Formula & Space group & Theory & Cell volume V [Å³] & Number of atoms in the cell \\
\hline
ZrTaSTe3 & P3m1 & HSE06+D3(BJ) & 144.4 & 6 \\